Calculated properties

We ran PBEsol on F4Ge3SiSr4 (Pm, no. 6) and found that its cell volume is 243.9 Å³, its number of atoms in the cell is 12 and its volume per atom is 20.32 Å³.
When Bi2Lu3O6Sb (C2/m, no. 12) is calculated with SevenNet-0 (machine-learned potential), the cell volume is 426.8 Å³, the number of formula units Z is 2 and the volume per atom is 17.78 Å³.
When MnCo3 (R-3m) is calculated with MEAM (force field), the cell volume (hexagonal axes, Z = 3) is 134.2 Å³.
We ran PET-OMat-S (machine-learned potential) on CrPt6Cu (Fm-3m) and found that its cell volume is 470.6 Å³ and its number of atoms in the cell is 32.
We ran PBE on Cs2Pt2Pb (Immm) and found that its cell volume is 344.7 Å³ and its number of formula units Z is 2.
When GeHf2O8Zr (P-4m2, no. 115) is calculated with MACE-MPA-0 (machine-learned potential), the cell volume is 134.4 Å³ and the number of formula units Z is 1.
When CaRu2Si2 (I4/mmm, no. 139) is calculated with r2SCAN, the cell volume (Z = 2) is 168.6 Å³ and the volume per atom is 16.86 Å³.
We ran r2SCAN+D3(BJ) on C4CuN3 (Ima2, no. 46) (remark: doubtful: it relaxed to a cell whose proportions differ from the given one's by over 8%) and found that its cell volume is 430.5 Å³, its number of atoms in the cell is 32 and its volume per atom is 13.45 Å³.
When AgCu7S4 (Cm, no. 8) is calculated with rVV10, the cell volume (Z = 2) is 381.7 Å³.
We ran PBEsol on HgMgS2Se2Zn2 (Cm, no. 8) and found that its cell volume is 368.9 Å³ and its number of formula units Z is 2.
When CrN2 (P63/mmc) is calculated with B3LYP, the cell volume (6 atoms) is 47.34 Å³.
When GeTe3Zn2 (P3m1, no. 156) is calculated with rev-vdW-DF2, the cell volume is 190.1 Å³ and the number of formula units Z is 1.